crystal & space group & case & functional & remark & calculated energy band gap [eV] & experiment \\
\hline
Rb$_6$PbMgSc$_4$S$_{12}$ & P$\bar{1}$ & - & HSE & - & 1.38 & - \\
Sc$_3$InS$_6$ & Fdd2 & - & HSE & - & 2.30 & - \\
MgSn2Bi2 & Cmc21 & on the lattice of MgSn2Sb2 & HSE & - & 0.00 & - \\
SnGe7C4 & C2 & - & GGA-PBEsol & - & 0.00 & - \\
SOI$_2$ & P2$_1$/m & on the lattice of SOBr2 & PBEsol+D3 & doubtful: it relaxed to a cell whose proportions differ from the given one's by over 8% & 0.78 & - \\
Hf2Ni & I4/mcm & - & HSE12s & - & 0.00 & band gap = 0 eV (C16, a metal, no gap) \\
TiSnSi$_2$O$_8$ & Pmmm & - & PBE0 & - & 3.72 & - \\
MnThTe$_3$ & Cmcm & - & r²SCAN+rVV10 & - & 0.36 & - \\
TlOsO$_3$ & R$\bar{3}$ & - & r²SCAN+rVV10 & - & 1.12 & - \\
W$_4$Fe$_3$ & P6/mmm & - & r²SCAN & - & 0.00 & - \\
MgLaIrGe$_2$ & I$\bar{4}$m2 & +3.6% uniaxial strain along [001] & HSE & - & 0.00 & - \\
Hg$_2$CdSeTe$_2$ & Cm & on the lattice of Hg2ZnSeTe2 & HSEsol & - & 0.35 & - \\
Ti$_3$Mo$_5$ & P4/mmm & -1.2% biaxial strain in the (110) plane & HSE03 & - & 0.00 & - \\
BeCu2Cl4 & I-42m & - & HSE & - & 3.96 & - \\
ZnGaPS & Pmn21 & - & r²SCAN & - & 2.37 & - \\
Co$_3$Pt & Pmmn & - & GGA-PBEsol & - & 0.00 & - \\
C$_{10}$H$_{10}$Cl$_6$OZr & P$\bar{1}$ & - & HSE & - & 3.68 & - \\
LuAuSi & P63mc & - & OFR2 & - & 0.00 & - \\
ZrO2 & Pca21 & +3% biaxial strain in the (010) plane, other dimensions held & MS1 & - & 4.53 & unstrained ZrO2 (phase not stated): band gap = 5.8 eV (indirect) \\
Sc2TiO5 & Cmcm & (001) surface, 15.0 Å film & r²SCAN & - & 3.50 & - \\
InSnCl$_3$ & R$\bar{3}$ & - & HSE & - & 3.36 & - \\
TiAl3C3 & P63/mmc & - & r²SCAN & - & 0.00 & - \\
BaZnSn & P6$_3$/mmc & (11$\bar{2}$0) surface, 4.6 Å film & r²SCAN & - & 0.49 & - \\
WMoO6 & R3m & -1.5% biaxial strain in the (0001) plane & r²SCAN & - & 2.17 & - \\
AuAsF$_6$ & Fm$\bar{3}$m & - & HSE & - & 2.18 & - \\
β-lead(II) phosphate & R$\bar{3}$m & - & HSE & - & 4.59 & - \\
K$_2$CoTe$_3$O$_{12}$ & R$\bar{3}$m & - & r²SCAN+U & - & 1.55 & - \\
Hg$_3$MnO$_2$F$_6$ & P$\bar{3}$m1 & - & HSE & - & 3.78 & - \\
C$_{28}$H$_{16}$Cu$_2$FeN$_{12}$ & P$\bar{1}$ & - & HSE & - & 2.72 & - \\
Na$_2$FePdO$_4$ & P2/m & - & HSE & - & 1.10 & - \\
Ba$_4$Zn$_3$Al & Pmm2 & - & BEEF-vdW & - & 0.00 & - \\
KCaF3 & Pm-3m & - & HSE & - & 8.37 & KCaF3 (Pnma): band gap = 10.86 eV \\